Computed values

crystal & space group & case & method & remark & result \\
\hline
Cu$_{3}$Zn$_{2}$S$_{5}$ & R3m & - & r²SCAN & - & bulk modulus 86 GPa \\
Sr$_{3}$Ag$_{3}$Al & C2/m & - & r²SCAN & - & states at the Fermi level per eV per atom of its element (Sr 4d) 0.68; states at the Fermi level per eV per atom of its element (Ag 4d) 0.040; states at the Fermi level per eV per atom of its element (Al 3p) 0.97 \\
NpH3 & P-3m1 & neutral H vacancy (site 1 of 3), 48-atom cell, H-rich & HSE06 & doubtful: it includes the strain energy of another functional's geometry & formation energy -1.82 eV \\
Sc$_{4}$PdCu$_{2}$Ag & R-3m & - & r²SCAN & - & unscreened plasma energy of free electrons 5.04 eV; least unscreened plasma energy over polarisations 4.97 eV; lowest plasmon 12.14 eV; plasmonic quality −ε1/ε2 at 633 nm 0.60; sunlight absorbed by an opaque piece 39 %; daylight through a 10 nm film 56 % \\
CaPt$_{2}$In$_{7}$ & I4/mmm & - & r2SCAN+rVV10 & - & net magnetic moment 0.00 μB/atom \\
TeO$_{3}$ & R-3c & V$_\text{O}$ & r2SCAN with HSE06 band edges & - & zero phonon line (hole capture at charge +1) 1.96 eV; relaxation energy (hole capture at charge +1) 0.98 eV; mean phonon energy (hole capture at charge +1) 54 meV; lower bound on the Huang Rhys factor (hole capture at charge +1) 18.1; classical barrier to nonradiative capture (hole capture at charge +1) 0.25 eV; emission peak if radiative (hole capture at charge +1) 0.99 eV \\
PbClI & Pnma & - & optB88-vdW & - & computed smallest direct gap 2.775 eV \\
B2 TiPt & Pm-3m & - & r²SCAN & - & mean Bader charge (Ti) 1.57 e; mean Bader charge (Pt) -1.57 e \\